PET-MAD-S 1.6 (machine-learned potential) predicts that Sn2GeSTe2 (P3m1) has a lowest q = 0 optical phonon frequency ν_opt (minus sign if imaginary) of 41.66 cm⁻¹, a mean phonon thermal conductivity κ_ph at a temperature of 300 K of 0.954 W m⁻¹ K⁻¹, a basal-plane (⊥ c) lattice thermal conductivity at T = 300 K of 1.129 W m⁻¹ K⁻¹, a lattice thermal conductivity in the c direction at 300 K of 0.604 W m⁻¹ K⁻¹ and a lattice thermal conductivity (κ_xx + κ_yy + κ_zz)/3 at 300 K with one isotope per element of 0.957 W m⁻¹ K⁻¹.
r2SCAN meta-GGA predicts that Sn7S2Se2Te3 (C2/m) (on the lattice of Pb7S2Se2Te3) has a lowest q = 0 optical phonon frequency ν_opt (minus sign if imaginary) of -101.0 cm⁻¹.
r2SCAN meta-GGA gives RhAsSe (P2_13) (at 5 GPa) a lowest q = 0 optical phonon frequency ν_opt (minus sign if imaginary) of 131.8 cm⁻¹, an average high-frequency dielectric constant of 18.13, a polarization-averaged long-wavelength refractive index of 4.258 and an optical anisotropy Δn (n_e − n_o) of 0.000.
rVV10 predicts that AuBr3 (P-1) (at 3 GPa) has a lowest q = 0 optical phonon frequency ν_opt (minus sign if imaginary) of 51.28 cm⁻¹.
r2SCAN meta-GGA gives Cs2SiP2 (Ibam) a lowest q = 0 optical phonon frequency ν_opt (minus sign if imaginary) of 37.99 cm⁻¹, an average high-frequency dielectric constant of 5.096 and a polarization-averaged long-wavelength refractive index of 2.257.
r2SCAN meta-GGA gives InGa2As2Sb (P3m1) a lowest q = 0 optical phonon frequency ν_opt (minus sign if imaginary) of 36.66 cm⁻¹, a mean phonon thermal conductivity κ_ph at a temperature of 300 K of 10.81 W m⁻¹ K⁻¹, a basal-plane (⊥ c) lattice thermal conductivity at T = 300 K of 12.10 W m⁻¹ K⁻¹, a lattice thermal conductivity in the c direction at 300 K of 8.239 W m⁻¹ K⁻¹ and a lattice thermal conductivity (κ_xx + κ_yy + κ_zz)/3 at 300 K with one isotope per element of 10.92 W m⁻¹ K⁻¹.
r2SCAN meta-GGA gives KRb3Cl4F4 (Amm2) (sheared by +5.4% between the [001] and [100] axes) a lowest q = 0 optical phonon frequency ν_opt (minus sign if imaginary) of 46.78 cm⁻¹.
DFT (PBEsol) gives CdZrZnSn (Pmmm) a lowest q = 0 optical phonon frequency ν_opt (minus sign if imaginary) of 102.2 cm⁻¹, an electron-phonon coupling strength λ of 0.266 and an electronic MFP λ_e (T = 300 K) of 14.17 nm.